First-principles data

* amorphous Ni-Zr-Ti-P (25 at.% Zr, 24 at.% Ti and 17 at.% P, balance Ni): r²SCAN (remark: a learned potential made the glass; not converged) thermoelectric power (TEP) at 300 K 1.2 μV K⁻¹